Calculated properties

As₂Hg₃O₆ (P3̄1m) | r2SCAN+rVV10 | magnetic moment per formula unit: 0.00 μB
LaNaSe₂ (C2/m) | r2SCAN+rVV10 | magnetic moment per formula unit: 0.00 μB
InNTiY₂ (P4/mmm) | PBEsol | magnetic moment per formula unit: 1.04 μB
AgHf2Te4 (P2/m) | r2SCAN+rVV10 | magnetic moment per formula unit: 0.00 μB
GaRuY₆ (P2₁/m) | r2SCAN | magnetic moment per formula unit: 0.87 μB
Cl₃Cr₇Se₉ (Cm) | r2SCAN | magnetic moment per formula unit: 21.00 μB
CdLaNi (P6̄2m) | PBEsol | magnetic moment per formula unit: 0.00 μB
Au₃NaS₂ (R3̄m) | r2SCAN | magnetic moment per formula unit: 0.00 μB
CsMnCr2O8 (P-1) | r2SCAN+U | magnetic moment per formula unit: 0.00 μB
K3VO4 (Pmn21) | r2SCAN | magnetic moment per formula unit: 0.00 μB
VP2O7 (P21) | PBE | magnetic moment per formula unit: 1.0 μB
Fe₄RhTi₅ (P4/mmm) | TM | magnetic moment per formula unit: 0.47 μB